HSE06 gives Al(001)/Si(001) interface with In on the Si site (1.69×10¹⁴ atoms/cm²) (remark: another sort of site lies lower; the contact is strongly strained; a lone dopant may differ; an idealized interface; the same calculation in r2SCAN failed its lab check) an energy change on moving the impurity from the main interface site to a substitutional site in the silicon interior of 1.19 eV, an energy for Si-site substitution in the third atomic layer of Si with respect to the main interfacial site of 0.82 eV, a relative energy E_rel on a lattice site in the 1st atomic plane of Si (main interface site taken as zero) of 0.00 eV and a relative energy E_rel on a lattice site in the 1st atomic plane of Al (main interface site taken as zero) of -0.34 eV.

HSE06 gives substitutional Be on Ge or Si sites at the Ge/Si(001) interface (1.69×10¹⁴ atoms/cm²) an energy change on moving the impurity from the main interface site to a substitutional site in the silicon interior of 1.13 eV, a dopant energy on the Ge lattice site in the second Ge atomic layer from the interface, relative to the primary interface site of 0.00 eV and an energy change on moving the impurity from the main interface site to a substitutional site in the germanium interior of -0.25 eV.

r²SCAN predicts that Sb incorporated on As or P sites at the In0.5Al0.5As/InP(001) heterojunction interface (1.43×10¹⁴ atoms/cm²) has a substitutional impurity energy on the phosphorus site in the bulk region of InP, referenced to the principal interface site of 0.02 eV, an energy at the P site in the sixth atomic layer of InP relative to the main interface site of 0.02 eV, a relative energy E_rel at the phosphorus site in the 4th atomic plane of InP (main interface site as reference) of 0.02 eV, a substitutional impurity energy on the phosphorus site in the second atomic plane of InP, referenced to the principal interface site of 0.00 eV, an energy on the As site in the first atomic layer of In0.5Al0.5As relative to the main interface site of 0.04 eV and a substitutional impurity energy on the arsenic site in the bulk region of In0.5Al0.5As, referenced to the principal interface site of 0.06 eV.

r²SCAN predicts that In-doped WSi2(110)/Si(111) interface (In on Si site) (1.95×10¹⁴ atoms/cm²) (remark: the contact is strongly strained; an idealized interface; this method failed its lab check) has an energy change on moving the impurity from the main interface site to a substitutional site in the silicon interior of 0.99 eV, an energy at the substitutional site in the sixth Si atomic layer relative to the main interface site of 0.95 eV, an energy for Si-site substitution in the third atomic layer of Si with respect to the main interfacial site of 0.76 eV, a dopant energy on the Si lattice site in the second Si atomic layer from the interface, relative to the primary interface site of 0.00 eV, a relative energy E_rel on a lattice site in the 1st atomic plane of Si (main interface site taken as zero) of 0.17 eV and a substitutional impurity energy on the silicon site in the bulk region of WSi2, referenced to the principal interface site of 2.46 eV.